First-principles data

[r2SCAN with HSE06 band edges] dialuminum triselenide in Cc, No. 9, substitutional manganese impurity at the aluminum site, Wyck. 4a, frac. coords. 0 0.07 0, most defect-favoring growth limit: ΔE_f(q = -2) with the Fermi energy at the VBM = 4.96 eV
[hybrid DFT (HSE06)] BaLa2PdO5 in P4/mbm, (100) surface, ending in La over 2 O, from the bulk band edges: surface electron affinity = 0.21 eV